DFT results

cubic Cr4GeTe8 [F-43m] by r2SCAN+rVV10 => unit cell volume 1439 Å³, number of formula units Z 4, volume per atom 27.67 Å³